formula, symmetry, case, functional, wave-like tunneling fraction of κL at room temperature from the Boltzmann transport equation with a machine learning potential [%], MLIP-BTE ratio of four-phonon to total scattering for heat-conducting modes at room temperature [%], "phonon mean free path at 50% cumulative lattice thermal conductivity at room temperature (BTE, machine-learning potential) [nm]", "aa component of the lattice thermal conductivity tensor at room temperature (phonon Boltzmann equation, ML interatomic potential) [W m-1 K-1]", "b-axis lattice thermal conductivity at room temperature (machine-learned interatomic potential, phonon BTE) [W m-1 K-1]", c-axis κ_lat at room temperature from Boltzmann transport with a machine-learned force field [W m-1 K-1]
Cs2I4O11, P1, temperature: 300, "Boltzmann equation in PET-MAD, on a structure that the potential relaxed and DFT didn't", 50.78, 17.6, 2.7, 0.54, 0.52, 0.50
Pt2VO6, I4/m, "temperature: 300, grain: 50", "Boltzmann equation in PET-OMat, on a structure that the potential relaxed and DFT didn't", 0.72, 3.2, 226.9, 17.65, 17.65, 46.38
GaB4N5, P3, "temperature: 300, grain: 20", "Boltzmann equation in PET-MAD, on a structure that the potential relaxed and DFT didn't", 8.97, 4.1, 55.5, 30.00, 30.00, 14.31
Zr2Nb3Co4CuSn5, I-4m2, temperature: 300, "Boltzmann equation in PET-MAD, on a structure that the potential relaxed and DFT didn't", 2.49, 3.5, 37.3, 14.36, 14.36, 6.91